Simulation summary

According to r²SCAN+U, congolite (iron chlorine boracite) (at 300 K) has a κ<sub>lat</sub> (a axis) of 9.4 W/m-K, a lattice thermal conductivity along [010] of 9.4 W/m-K and a lattice thermal conductivity along the c axis of 11 W/m-K.
At the DFT (r2SCAN) level, Ba<sub>2</sub>Fe<sub>2</sub>LiN<sub>3</sub> in #15 (at 600 K) shows a κ<sub>lat</sub> (a axis) of 1.9 W/m-K, a lattice thermal conductivity along [010] of 1.6 W/m-K and a lattice thermal conductivity along the c axis of 1.6 W/m-K.
According to r²SCAN+rVV10, PS<sub>2</sub>ScSe<sub>2</sub> in #2 (at 300 K) has a κ<sub>lat</sub> (a axis) of 3.4 W/m-K, a lattice thermal conductivity along [010] of 2.4 W/m-K and a lattice thermal conductivity along the c axis of 0.84 W/m-K.
According to DFT (r2SCAN), Bi<sub>2</sub>BrDyO<sub>4</sub> in #123 (at 600 K) has a κ<sub>lat</sub> (a axis) of 4.5 W/m-K, a lattice thermal conductivity along [010] of 4.5 W/m-K and a lattice thermal conductivity along the c axis of 0.81 W/m-K.
According to r²SCAN+U, ilmenite-type CoMnO<sub>3</sub> (at 300 K) has a lattice thermal conductivity of 18 W/m-K, a monoisotopic lattice thermal conductivity of 18 W/m-K, a lattice thermal conductivity at a grain size of 100 nm of 10 W/m-K, a phononic thermal diffusivity of 5.9 mm²/s, a ρc_v of 3.13 MJ/(m³ K) and a heat-capacity-weighted phonon–phonon linewidth in per cent of frequency of 1.0.
At the DFT (r2SCAN) level, AgZnPO4 in P21/c (at 300 K) shows a lattice thermal conductivity along the c axis of 0.87 W/m-K.
According to r²SCAN+U, FeScIn2O6 in R3 (at 600 K) has a κ<sub>lat</sub> (a axis) of 5.3 W/m-K, a lattice thermal conductivity along [010] of 5.3 W/m-K and a lattice thermal conductivity along the c axis of 5.2 W/m-K.
At the r²SCAN+rVV10 level, BiGaTe in #6 (at 600 K) shows a κ<sub>lat</sub> (a axis) of 0.94 W/m-K, a lattice thermal conductivity along [010] of 2.3 W/m-K and a lattice thermal conductivity along the c axis of 0.42 W/m-K.
At the DFT (r2SCAN) level, Bi<sub>2</sub>MgNi<sub>2</sub>Ti in #122 (at 300 K) shows a lattice thermal conductivity of 6.8 W/m-K, a monoisotopic lattice thermal conductivity of 6.9 W/m-K, a lattice thermal conductivity at a grain size of 100 nm of 4.1 W/m-K, a phononic thermal diffusivity of 3.3 mm²/s, a ρc_v of 2.05 MJ/(m³ K) and a heat-capacity-weighted phonon–phonon linewidth in per cent of frequency of 0.72.
According to DFT (r2SCAN), HfNO<sub>3</sub>Ta in #4 (at 600 K) has a κ<sub>lat</sub> (a axis) of 6.0 W/m-K, a lattice thermal conductivity along [010] of 6.9 W/m-K and a lattice thermal conductivity along the c axis of 5.7 W/m-K.
At the r²SCAN+U level, O<sub>4</sub>WZn<sub>2</sub> in #15 (at 300 K) shows a κ<sub>lat</sub> (a axis) of 1.7 W/m-K, a lattice thermal conductivity along [010] of 0.94 W/m-K and a lattice thermal conductivity along the c axis of 2.2 W/m-K.
At the r²SCAN+U level, O<sub>6</sub>SrW<sub>2</sub> in #12 (at 600 K) shows a lattice thermal conductivity of 2.5 W/m-K, a monoisotopic lattice thermal conductivity of 2.5 W/m-K, a lattice thermal conductivity at a grain size of 100 nm of 2.1 W/m-K, a phononic thermal diffusivity of 0.93 mm²/s, a ρc_v of 2.66 MJ/(m³ K) and a heat-capacity-weighted phonon–phonon linewidth in per cent of frequency of 4.7.